First-principles data

Compound & Symmetry & Theory & Result \\
\hline
Rb2NaAu3Bi2 & C2/m & r2SCAN+rVV10 & cell volume 959.7 Å³; number of atoms in the cell 32 \\
monoclinic Pa2 S6 V1 & P2$_{1}$/c, no. 14 & r2SCAN+rVV10 & unit cell volume 361.1 Å³; number of formula units Z 2 \\
α-cristobalite germanium oxide & - & CHGNet 0.3.0 (machine-learned potential) & conventional cell volume (12 atoms) 182.2 Å³; volume per atom 15.18 Å³ \\
monoclinic Al1 In1 Se3 & Cc, no. 9 & vdW-DF2 & unit cell volume (20 atoms) 611.1 Å³ \\
monoclinic Cu1 O10 P2 Ti2 & P2$_{1}$/c, no. 14 & r2SCAN+U & cell volume (30 atoms) 352.8 Å³; volume per atom 11.76 Å³ \\
monoclinic zinc oxalate & P2$_{1}$/c, no. 14 & r2SCAN & conventional cell volume (14 atoms) 145.3 Å³ \\
rhombohedral C1 Ga1 Ta2 & R3m, no. 160 & HSE06 & unit-cell volume (hexagonal axes) 169.5 Å³; number of atoms in the cell 12 \\
InAl7 & P4/mmm & r2SCAN & unit cell volume 137.3 Å³; number of formula units Z 1 \\